DFT results

[r²SCAN] Pt8Mg2Sb (#123): unscreened Drude ħω_p = 4.59 eV, minimum unscreened plasma energy over polarizations = 4.03 eV, energy of the lowest plasmon mode = 20.52 eV, quasi-static Q_LSPR (−ε1/ε2) at 633 nm = 0.47, absorptance averaged over the solar spectrum in the opaque limit = 32 %, daylight transmission at 10 nm thickness = 16 %
[r²SCAN] Ga3Rh4Si (#139): Bader partial charge averaged over Rh sites = -0.68 e, Bader partial charge averaged over Ga sites = 0.65 e, Bader partial charge averaged over Si sites = 0.75 e
[r²SCAN] Y6Ir2Ga (Immm): shortest Ir–Ir distance = 2.62 Å, nearest-neighbour bond length d(Y–Ir) = 2.74 Å, nearest-neighbour bond length d(Y–Ga) = 3.10 Å
[r²SCAN] Y3Ru2Si4 (C2/m): ΔEf = -0.9 eV per atom
[r²SCAN] GaCu11La (#12): density = 8.53 g/cm³, formation energy ΔEcp relative to the most competing phases = 40 meV per atom, cohesive energy (E_coh) = 3.91 eV per atom, electronic DOS g(EF) = 0.33 per eV per atom
[r²SCAN] CuRhSrSb2 (#129): shear modulus μ = 26.6 GPa, elastic modulus = 71.9 GPa, Poisson ratio (ν) = 0.35, density = 7.39 g/cm³, bulk modulus of elasticity = 81.8 GPa
[r²SCAN] Bi2Ni2ZrMg (#122): valence-band hole effective mass within the ab plane = 0.44 m_0, hole effective mass along the c axis = 0.23 m_0
[HSE06 with spin–orbit coupling] BaSeS2 (P-421m), electrons: max. power factor/τ (Seebeck magnitude ≥ 100 μV/K, T = 300 K) = 3.7 ×10¹⁰ W/(m K² s), max. power factor/τ (Seebeck magnitude ≥ 100 μV/K, T = 600 K) = 22 ×10¹⁰ W/(m K² s)
[r2SCAN with spin–orbit coupling] ordered Ba0.5Sr0.5CO3 (#15), electron transport: maximum PF/τ at 300 K = 9.3 ×10¹⁰ W/(m K² s), maximum PF/τ at 600 K = 17 ×10¹⁰ W/(m K² s), maximum PF/τ at 900 K = 21 ×10¹⁰ W/(m K² s)
[r²SCAN] GaPO4 (I41): shear modulus μ = 13 GPa, elastic modulus = 33 GPa
[r2SCAN+rVV10] Sn4Se3S2 (#12): DOS(EF) (with SOC) = 0.34 per eV per atom
[PBEsol] CuZrTi (#107): atomic volume = 17 Å³/atom